* rock-salt YbS: HSE06 hybrid DFT ω_max(Γ) with LO-TO splitting 266 cm⁻¹, longitudinal-optical (LO) phonon frequency at the Brillouin zone center 266 cm⁻¹ [measured: zone-centre LO phonon = 272 cm⁻¹ (300 K)]